Compound	Space group	Method	Remark	Result
Ra2PdZrO6	Fm-3m	r2SCAN meta-GGA	-	cell volume (40 atoms) 570.0 Å³
ordered BePbP0.5As1.5	C2	DFT (PBEsol)	-	cell volume 356.6 Å³; number of atoms in the cell 16
KRbY2Cd2As4	Cm	DFT (PBEsol)	-	cell volume 527.4 Å³; number of formula units Z 2
FeSi-type RuSi	-	r2SCAN meta-GGA	-	cell volume 104.1 Å³; number of atoms in the cell 8
BaCaSn2O6	Imm2	r2SCAN meta-GGA	-	cell volume 267.6 Å³; number of formula units Z 2
Cd2Sn2Sb3As	C2	r2SCAN+rVV10	-	cell volume 523.2 Å³; number of formula units Z 2; volume per atom 32.70 Å³
hexagonal ZnTe	P6_3mc	PBEsol+D3	-	cell volume 108.0 Å³; number of formula units Z 2; volume per atom 26.99 Å³
Tl2HfTe3	P2_1/m	r2SCAN meta-GGA	-	cell volume 410.2 Å³; number of formula units Z 2
AlB3N2As2	P3m1	DFT (PBEsol)	-	cell volume 87.65 Å³; number of atoms in the cell 8
C12H18Cl3NO2Si2Ti	P-1	r2SCAN+rVV10	-	cell volume 901.7 Å³; number of formula units Z 2; volume per atom 11.56 Å³
Ta5TiC6	C2/m	r2SCAN meta-GGA	-	cell volume 264.0 Å³; number of formula units Z 2; volume per atom 11.00 Å³
TaNiSi	F-43m	DFT-LDA	-	cell volume (12 atoms) 173.6 Å³
ordered Mg0.2Hg0.2Zn0.6Te	Imm2	r2SCAN meta-GGA	-	cell volume 617.8 Å³; number of atoms in the cell 20
C10H19N2O4P	P2_1	r2SCAN+rVV10	-	cell volume 632.2 Å³; number of formula units Z 2
ZnInAlO4	P2/m	r2SCAN meta-GGA	-	cell volume 156.7 Å³; number of formula units Z 2; volume per atom 11.19 Å³
CsGaPH	P3m1	r2SCAN+D4	-	cell volume 91.13 Å³; number of atoms in the cell 4
YPt3Ga4	P4/mmm	r2SCAN meta-GGA	-	cell volume 145.2 Å³; number of formula units Z 1
GaAlAs2	P3m1	optPBE-vdW	-	cell volume 95.56 Å³; number of formula units Z 1
HfCu4ZnAl2	P4/mmm	DFT-LDA	-	cell volume 106.2 Å³; number of atoms in the cell 8
Ir8AgAu	P2/m	HSE06 hybrid DFT	-	cell volume 145.6 Å³; number of formula units Z 1; volume per atom 14.56 Å³
ScHf3Ti2	Amm2	r2SCAN meta-GGA	-	cell volume (12 atoms) 250.4 Å³
NaMn2SbTe	I4mm	r2SCAN meta-GGA	-	cell volume (Z = 2) 282.8 Å³; volume per atom 28.28 Å³
AlGa5N6	P-6m2	GFN1-xTB (tight binding)	doubtful: it relaxed to a cell whose proportions differ from the given one's by over 8%	cell volume (12 atoms) 186.5 Å³
RuIr5	C2/m	MACE-MPA-0 (machine-learned potential)	-	cell volume (12 atoms) 171.7 Å³